crystal, symmetry, method, result
MgIn3Ga2 intermetallic, No. 12, DFT-r2SCAN, unscreened Drude plasma energy 6.09 eV; minimum Drude plasma frequency over polarization directions 5.52 eV; energy of the lowest plasmon mode 11.94 eV; LSPR quality factor −ε′/ε″ (λ = 633 nm) 1.2; percentage of solar radiation absorbed by an opaque slab 16 %; daylight transmittance of a 10 nm film 11 %
Zr4InGeN2, No. 187, DFT-r2SCAN, unscreened Drude plasma energy 4.19 eV; minimum Drude plasma frequency over polarization directions 2.72 eV; energy of the lowest plasmon mode 14.76 eV; percentage of solar radiation absorbed by an opaque slab 42 %; daylight transmittance of a 10 nm film 24 %; width of the hyperbolic region 0.00 eV
Sc4Ni2InGe4, C2/m, DFT-r2SCAN, unscreened Drude plasma energy 2.03 eV; minimum Drude plasma frequency over polarization directions 1.35 eV; energy of the lowest plasmon mode 15.91 eV; percentage of solar radiation absorbed by an opaque slab 48 %; daylight transmittance of a 10 nm film 25 %; width of the hyperbolic region 0.00 eV
barium copper zinc phosphide BaCu5ZnP2, No. 123, DFT-r2SCAN, unscreened Drude plasma energy 4.50 eV; minimum Drude plasma frequency over polarization directions 3.49 eV; energy of the lowest plasmon mode 12.75 eV; percentage of solar radiation absorbed by an opaque slab 51 %; daylight transmittance of a 10 nm film 40 %; width of the hyperbolic region 0.00 eV
calcium platinum aluminum germanide CaPt2AlGe, No. 129, DFT-r2SCAN, unscreened Drude plasma energy 4.74 eV; minimum Drude plasma frequency over polarization directions 4.11 eV; energy of the lowest plasmon mode 14.91 eV; LSPR quality factor −ε′/ε″ (λ = 633 nm) 0.85; percentage of solar radiation absorbed by an opaque slab 35 %; daylight transmittance of a 10 nm film 42 %
lanthanum nickel platinum phosphide La2Ni3PtP4, No. 115, DFT-r2SCAN, unscreened Drude plasma energy 3.57 eV; minimum Drude plasma frequency over polarization directions 2.88 eV; energy of the lowest plasmon mode 16.53 eV; percentage of solar radiation absorbed by an opaque slab 48 %; daylight transmittance of a 10 nm film 30 %; width of the hyperbolic region 0.00 eV
SrCa2LaSe4, P2/m, r2SCAN+rVV10, unscreened Drude plasma energy 3.12 eV; minimum Drude plasma frequency over polarization directions 2.92 eV; energy of the lowest plasmon mode 1.27 eV; onset of interband transitions 1.41 eV; width of the transparency window above the plasmon 0.14 eV; percentage of solar radiation absorbed by an opaque slab 74 %
PtInTe4, C2/m, r2SCAN+rVV10, unscreened Drude plasma energy 3.57 eV; minimum Drude plasma frequency over polarization directions 3.29 eV; energy of the lowest plasmon mode 17.16 eV; LSPR quality factor −ε′/ε″ (λ = 633 nm) 0.06; percentage of solar radiation absorbed by an opaque slab 42 %; daylight transmittance of a 10 nm film 20 %
BaSrInGa intermetallic, No. 38, DFT-r2SCAN, unscreened Drude plasma energy 2.82 eV; minimum Drude plasma frequency over polarization directions 1.08 eV; energy of the lowest plasmon mode 9.96 eV; percentage of solar radiation absorbed by an opaque slab 47 %; daylight transmittance of a 10 nm film 32 %; width of the hyperbolic region 0.16 eV
YNiCu2, Cmcm, DFT-r2SCAN, unscreened Drude plasma energy 3.98 eV; minimum Drude plasma frequency over polarization directions 2.48 eV; energy of the lowest plasmon mode 12.56 eV; LSPR quality factor −ε′/ε″ (λ = 633 nm) 0.13; percentage of solar radiation absorbed by an opaque slab 37 %; daylight transmittance of a 10 nm film 23 %
magnesium zirconium carbide Mg2Zr2C, No. 166, DFT-r2SCAN, unscreened Drude plasma energy 3.29 eV; minimum Drude plasma frequency over polarization directions 2.57 eV; energy of the lowest plasmon mode 13.96 eV; LSPR quality factor −ε′/ε″ (λ = 633 nm) 0.90; percentage of solar radiation absorbed by an opaque slab 36 %; daylight transmittance of a 10 nm film 29 %
calcium silver oxide CaAgO2, No. 65, DFT-r2SCAN, unscreened Drude plasma energy 2.63 eV; minimum Drude plasma frequency over polarization directions 1.86 eV; energy of the lowest plasmon mode 3.12 eV; width of the transparency window above the plasmon 0.00 eV; LSPR quality factor −ε′/ε″ (λ = 633 nm) 0.72; percentage of solar radiation absorbed by an opaque slab 53 %